First-principles data

Compound  Space group  Functional  Result
monoclinic Cl6 Mg1 Zn2  C2/m, #12  rVV10  unit cell volume (18 atoms) 393.8 Å³
triclinic Al1 As6 B2 Ga1 In2  P1, #1  DFT-PBEsol  volume of the unit cell 249.4 Å³; number of formula units Z 1; volume per atom 20.78 Å³